Calculated properties

TiSiGe in Pnma by DFT-PBEsol → unit cell volume 177.1 Å³, number of formula units Z 4, volume per atom 14.76 Å³
Bi3ScO6 in #148 by DFT (r2SCAN) → unit cell volume (hexagonal axes, Z = 12) 1836 Å³
PbTi2SnO6 in #123 by SCAN → unit cell volume (Z = 1) 120.0 Å³, volume per atom 12.00 Å³
YIn3O6 in #7 by r²SCAN+D3(BJ) → unit cell volume 252.7 Å³, number of atoms in the cell 20
In2GaAlP4 in #8 by DFT (LDA) → unit cell volume 356.2 Å³, number of formula units Z 2
Y6ScAlN8 in C2/m by PET-OMAD-S (machine-learned potential) → unit cell volume 421.3 Å³, number of atoms in the cell 32
LaCl2I in #166 by r²SCAN+D3(BJ) → unit cell volume (hexagonal axes, 24 atoms) 742.4 Å³
Cu8SiGe3S12 in #1 by SevenNet-l3i5+D3(BJ) (machine-learned potential) → unit cell volume 432.9 Å³, number of formula units Z 1, volume per atom 18.04 Å³
Ag2SO3 in #14 by DFT (r2SCAN) → unit cell volume 351.6 Å³, number of formula units Z 4
Cs2At2Cl5 in C2/m by r²SCAN+rVV10 → unit cell volume (18 atoms) 652.3 Å³
Nb2VMo in Fm-3m by DFT-PBEsol → unit cell volume (16 atoms) 252.6 Å³, volume per atom 15.79 Å³
NbVN2 in #156 by DFT-PBE → unit cell volume 47.84 Å³, number of formula units Z 1, volume per atom 11.96 Å³